SrRhPdP₂ (strontium rhodium palladium phosphide) (I4̄m2, No. 119) was studied in DFT-r2SCAN, where its Sr-site Vzz equals -1.13 ×10²¹ V/m², its EFG asymmetry parameter η at the Sr site equals 0.00, its magnitude of CQ(Sr) equals 8.36 MHz, its highest nuclear quadrupole resonance frequency of strontium equals 1.39 MHz, its Rh-site Vzz equals -1.70 ×10²¹ V/m² and its EFG asymmetry parameter η at the Rh site equals 0.00.
Within DFT-r2SCAN, RbPtSi (rubidium platinum silicide) (Cmce, No. 64) is found to have an average QTAIM charge of Rb of 0.77 e, an average QTAIM charge of Pt of -1.88 e and an average QTAIM charge of Si of 1.11 e.